Calculated properties

compound & symmetry & theory & net magnetic moment [μB per formula unit] \\
\hline
Sc2Te3 & R-3m & HSE & 0.00 \\
hexagonal HfBeN$_{2}$ & P6$_{3}$mc, #186 & r²SCAN & 0.00 \\
orthorhombic NiTaP & Pnma, #62 & GGA-PBE & 0.00 \\
orthorhombic CrK$_{2}$As$_{2}$ & Ibam, #72 & r2SCAN+rVV10 & 2.0 \\